First-principles data

Crystal  Space group  Functional  Result
rhombohedral FePtNi₂  No. 166  DFT (PBE)  conventional cell volume (hexagonal axes, Z = 3) 151.4 Å³
cubic SrPbTa₂O₆  No. 225  DFT (r2SCAN)  volume of the unit cell (Z = 4) 528.7 Å³